With r2SCAN meta-GGA, we obtain for PaRb3O4 (space group Cmmm) a calculated band gap of 2.92 eV.